Computed values

Formula & Symmetry & Method & Result \\
\hline
PdVF6 & P-1 & r2SCAN+U & Bader partial charge averaged over Pd sites 1.42 e; Bader partial charge averaged over V sites 2.45 e; Bader partial charge averaged over F sites -0.64 e \\
Na2PbZnF8 & Cmmm, orthorhombic & r2SCAN & Bader partial charge averaged over Na sites 0.91 e; Bader partial charge averaged over Pb sites 2.50 e; Bader partial charge averaged over Zn sites 1.50 e; Bader partial charge averaged over F sites -0.73 e \\
C15H17NO2S & P2_1, monoclinic & r2SCAN+rVV10 & Bader partial charge averaged over C sites -0.02 e; Bader partial charge averaged over H sites 0.08 e; Bader partial charge averaged over O sites -1.40 e; Bader partial charge averaged over N sites -1.42 e; Bader partial charge averaged over S sites 3.19 e \\
CaLaMnNbO6 & Pc, monoclinic & r2SCAN+U & Bader partial charge averaged over Ca sites 1.61 e; Bader partial charge averaged over La sites 2.16 e; Bader partial charge averaged over Mn sites 1.49 e; Bader partial charge averaged over Nb sites 2.78 e; Bader partial charge averaged over O sites -1.34 e \\
CsCl-type caesium auride & - & r2SCAN & Bader partial charge averaged over Cs sites 0.77 e; Bader partial charge averaged over Au sites -0.77 e \\
LaPdCd & P-62m, hexagonal & r2SCAN & Bader partial charge averaged over La sites 1.43 e; Bader partial charge averaged over Pd sites -1.19 e; Bader partial charge averaged over Cd sites -0.25 e \\
Ca4Zr3TaN8 & R-3m, rhombohedral & r2SCAN & Bader partial charge averaged over Ca sites 1.40 e; Bader partial charge averaged over Zr sites 2.27 e; Bader partial charge averaged over Ta sites 2.46 e; Bader partial charge averaged over N sites -1.86 e \\
calcium zirconium selenide & P6_3/mmc, hexagonal & r2SCAN+rVV10 & Bader partial charge averaged over Ca sites 1.64 e; Bader partial charge averaged over Zr sites 1.95 e; Bader partial charge averaged over Se sites -1.20 e \\
Co2NiZnN & P4/mmm & r2SCAN & Bader partial charge averaged over Co sites 0.42 e; Bader partial charge averaged over Ni sites 0.25 e; Bader partial charge averaged over Zn sites 0.26 e; Bader partial charge averaged over N sites -1.35 e \\
MnSc3O7 & P2_1, monoclinic & r2SCAN+U & Bader partial charge averaged over Mn sites 2.04 e; Bader partial charge averaged over Sc sites 2.12 e; Bader partial charge averaged over O sites -1.20 e \\
Ba2FeOsO6 & R-3m, rhombohedral & r2SCAN+U & Bader partial charge averaged over Ba sites 1.62 e; Bader partial charge averaged over Fe sites 1.84 e; Bader partial charge averaged over Os sites 2.31 e; Bader partial charge averaged over O sites -1.23 e \\
Cs3BiO4 & P-1 & r2SCAN & Bader partial charge averaged over Cs sites 0.84 e; Bader partial charge averaged over Bi sites 2.35 e; Bader partial charge averaged over O sites -1.22 e \\
NaPtIn5 & P4/mmm, tetragonal & r2SCAN & Bader partial charge averaged over Na sites 0.81 e; Bader partial charge averaged over Pt sites -1.31 e; Bader partial charge averaged over In sites 0.10 e \\
V2Ni2Pd & P4/mbm, tetragonal & r2SCAN & Bader partial charge averaged over V sites 1.09 e; Bader partial charge averaged over Ni sites -0.77 e; Bader partial charge averaged over Pd sites -0.65 e \\
Cr2MnRh6 & C2/m, monoclinic & r2SCAN & Bader partial charge averaged over Cr sites 0.92 e; Bader partial charge averaged over Mn sites 0.71 e; Bader partial charge averaged over Rh sites -0.42 e \\
NaCe4N5 & C2/m & r2SCAN & Bader partial charge averaged over Na sites 0.82 e; Bader partial charge averaged over Ce sites 1.91 e; Bader partial charge averaged over N sites -1.69 e \\